Calculated properties

## Ce₃CrN (Pm-3m), lattice fixed to that of Ce₃AlN
PBEsol results
softest optical mode frequency at q = 0 (negative if unstable): 57.69 cm⁻¹

## MgH₄C₄O₆ (C2/c), holes
r2SCAN with spin–orbit coupling results
remark: The holes are so heavy that they may hop rather than move in bands, which the calculation assumes
thermopower S with 1e+18 carriers/cm³ at 600 K: 783 uV/K
thermopower S with 1e+19 carriers/cm³ at 600 K: 584 uV/K
thermopower S with 1e+20 carriers/cm³ at 600 K: 386 uV/K
thermopower S with 1e+21 carriers/cm³ at 600 K: 184 uV/K